Calculated properties

* Pt2AgCu4 (R3m, rhombohedral): SevenNet-0 (machine-learned potential) unit-cell volume (hexagonal axes, Z = 3) 296.8 Å³
* cryolite-type Na3ScF6: HSE unit-cell volume 265.6 Å³, number of formula units Z 2
* V6SnP (Pm-3, cubic): r²SCAN unit-cell volume 109.0 Å³, number of formula units Z 1
* P2NCl7 (R-3, rhombohedral): r2SCAN+D4 unit-cell volume (hexagonal axes) 778.2 Å³, number of atoms in the cell 30
* Mo8Rh4Al3Ni (I4/mmm, tetragonal): r²SCAN unit-cell volume 466.4 Å³, number of formula units Z 2, volume per atom 14.57 Å³
* Li2PdAl (F-43m): GGA-PBEsol unit-cell volume 222.4 Å³, number of formula units Z 4
* MgLa2 (I4/mmm, tetragonal): GGA-PBEsol unit-cell volume 187.7 Å³, number of atoms in the cell 6
* Zr2InAl (P4/mmm, tetragonal): GGA-PBEsol unit-cell volume 79.94 Å³, number of formula units Z 1
* LaFe2Si2 (I4/mmm, tetragonal): r²SCAN unit-cell volume (10 atoms) 171.5 Å³
* Li2TiN2 (P-3m1): SevenNet-0 (machine-learned potential) unit-cell volume (Z = 1) 45.03 Å³, volume per atom 9.006 Å³
* CsCrCl3 (C2/m, monoclinic): GGA-PBEsol (remark: not the ground state) unit-cell volume 539.8 Å³, number of formula units Z 4
* Ta5W4B2 (Pmmn, orthorhombic): r²SCAN unit-cell volume 323.4 Å³, number of atoms in the cell 22
* Cu3InC (Pm-3m, cubic): vdW-DF3-opt2 unit-cell volume (5 atoms) 64.31 Å³
* Ba6ZrSe8 (Fm-3m, cubic): GGA-PBEsol unit-cell volume (Z = 4) 2125 Å³, volume per atom 35.41 Å³
* Mg2NiH4 (C2/c): r2SCAN+rVV10 unit-cell volume 528.1 Å³, number of atoms in the cell 56
* Sr2AlNbO6 (Fm-3m): PET-MAD-S 1.6+D3(BJ) (machine-learned potential) unit-cell volume (Z = 4) 468.2 Å³
* CaH4P2O8 (P-1, triclinic): PBE0 unit-cell volume (Z = 2) 309.0 Å³
* YAu4Mg2 (I4/mmm): r²SCAN unit-cell volume 268.9 Å³, number of atoms in the cell 14, volume per atom 19.21 Å³
* Cs3AlO3 (P21/c): r²SCAN unit-cell volume 663.0 Å³, number of atoms in the cell 28
* CaIrPb2 (Cmcm, orthorhombic): r2SCAN+rVV10 unit-cell volume 381.5 Å³, number of formula units Z 4
* PtCu (Cmcm, orthorhombic): GGA-PBEsol unit-cell volume (8 atoms) 106.4 Å³
* Cd2SnGeP4 (I-4, tetragonal): mBEEF unit-cell volume (16 atoms) 384.7 Å³, volume per atom 24.04 Å³
* SbGa4As5 (R3m, rhombohedral): GFN1-xTB (tight binding) unit-cell volume (hexagonal axes) 752.0 Å³, number of formula units Z 3, volume per atom 25.07 Å³
* Y2PtZn (P4/mmm, tetragonal): optB86b-vdW unit-cell volume 86.09 Å³, number of atoms in the cell 4, volume per atom 21.52 Å³